Calculated properties

## In2Sc3N5 in P-3m1
r2SCAN results
volume of the conventional unit cell (30 atoms): 356.1 Å³

## FePdCl6 in C2/c
r²SCAN+U+rVV10 results
volume of the conventional unit cell (Z = 4): 735.0 Å³
volume per atom: 22.97 Å³

## Si3N2P2 in Pm
MACE-MPA-0 (machine-learned potential) results
volume of the conventional unit cell: 196.0 Å³
number of atoms in the cell: 14

## InAuAgY in I-4m2
LDA results
volume of the conventional unit cell (8 atoms): 156.2 Å³

## NbAlMg2O6 in Fm-3m
WC results
volume of the conventional unit cell: 434.8 Å³
number of atoms in the cell: 40

## Td-niobium iridium tetratelluride in Pmn21
r²SCAN+rVV10 results
volume of the conventional unit cell: 638.4 Å³
number of atoms in the cell: 24

## Te2Se in P63mc
r²SCAN+rVV10 results
volume of the conventional unit cell (6 atoms): 183.4 Å³

## Ge2S3F2 in P21/c
r2SCAN results
volume of the conventional unit cell (28 atoms): 632.8 Å³